Simulation summary

formula & symmetry & case & method & surface semilocal electron affinity [eV] & surface semilocal ionisation energy [eV] \\
\hline
SnBi₂Te₄ & R3̄m, rhombohedral & (0001)-oriented surface & r²SCAN+rVV10 & 4.31 & 4.97 \\
Ca2Y2HfSi3O13 & P-1 & (001) surface & r²SCAN+rVV10 & 0.62 & 5.27 \\